Computed values

formula	symmetry	functional	result
NbRuO4	P2_1/c	GGA-PBEsol	volume of the unit cell (Z = 2) 120.0 Å³; volume per atom 9.999 Å³
Pr2SOTe	F222	GGA-PBEsol	unit cell volume (Z = 4) 472.6 Å³
BiPb2Sb3O6S6	P1	GGA-PBEsol	volume of the unit cell (Z = 1) 344.0 Å³
Ti2Zr7O9	P-62m	r2SCAN+U	volume of the unit cell (18 atoms) 223.6 Å³
WRuP2	P6_3/mmc	HSE	volume of the conventional unit cell (8 atoms) 112.4 Å³; volume per atom 14.06 Å³
BaScCu2Ge2	P-3m1	r²SCAN	unit cell volume (Z = 1) 124.3 Å³; volume per atom 20.71 Å³
NiGd	Cmcm	optB86b-vdW	conventional cell volume 159.8 Å³; number of atoms in the cell 8
ZnAgCoMoVSi	Pm	r²SCAN	volume of the unit cell (72 atoms) 1005 Å³
AuPtLa2	Amm2	r²SCAN	unit cell volume 211.8 Å³; number of formula units Z 2
L12 Pt3Pd	-	GGA-PBE	unit cell volume 61.98 Å³; number of atoms in the cell 4
Ni5Ir4Fe2Mn	Pmmm	PET-OMat-S (machine-learned potential)	volume of the conventional unit cell 149.0 Å³; number of formula units Z 1
InHgBa4	P4/mmm	r²SCAN	unit cell volume 283.0 Å³; number of atoms in the cell 6